First-principles data

PdAu3 [I4/mmm] was studied in PBEsol+DMFT, where its electronic specific heat coefficient equals 2.764 mJ/(mol K²).
TiIrAl5 [P4/mmm] was studied in PBEsol+DMFT, where its electronic specific heat coefficient equals 7.819 mJ/(mol K²).
LaFeC2 [Cc, no. 9] was studied in PBEsol+DMFT, where its electronic specific heat coefficient equals 14.328 mJ/(mol K²).
Within PBEsol+DMFT, NbRhCo2Ni2 [Imm2, no. 44] is found to have an electronic specific heat coefficient of 61.50 mJ/(mol K²).
FeB [Pnma, no. 62] was studied in PBEsol+DMFT, where its electronic specific heat coefficient equals 22.30 mJ/(mol K²). Experimentally, it has a Sommerfeld coefficient of 10.33 mJ/(mol K²).
Within PBEsol+DMFT, TiVS2 [P-31m, no. 162] is found to have an electronic specific heat coefficient of 10.032 mJ/(mol K²).
Within PBEsol+DMFT, HfNbSi2C4 [P3m1, no. 156] is found to have an electronic specific heat coefficient of 8.624 mJ/(mol K²).
CaPd2GeAs [Fmm2, no. 42] was studied in PBEsol+DMFT, where its electronic specific heat coefficient equals 4.575 mJ/(mol K²).
Within PBEsol+DMFT, ordered NbW0.8Mo0.2 [P4/mmm, no. 123] is found to have an electronic specific heat coefficient of 2.970 mJ/(mol K²).
Within PBEsol+DMFT, Ba2Nb2Se2OF2 [I4/mmm, no. 139] is found to have an electronic specific heat coefficient of 19.881 mJ/(mol K²).
Within PBEsol+DMFT, PtV2Te6 [C2/m] is found to have an electronic specific heat coefficient of 56.295 mJ/(mol K²).
Within PBEsol+DMFT, TiZrGe [P4/nmm, no. 129] is found to have an electronic specific heat coefficient of 5.889 mJ/(mol K²).
Zr2Ti2PbAs [I4mm, no. 107] was studied in PBEsol+DMFT, where its electronic specific heat coefficient equals 14.232 mJ/(mol K²).
Ti2FeIr2PdZnGa [I212121] was studied in PBEsol+DMFT, where its electronic specific heat coefficient equals 13.232 mJ/(mol K²).
Within PBEsol+DMFT, a thin film exposing the (100) face of Ta4WC5 (t_film ≈ 14 Å, surface ∥ parent {211}_cubic, outermost Ta → Nb) is found to have an electronic specific heat coefficient of 12.15 mJ/(mol K²).
HfNiP [P-6m2] was studied in PBEsol+DMFT, where its electronic specific heat coefficient equals 4.221 mJ/(mol K²).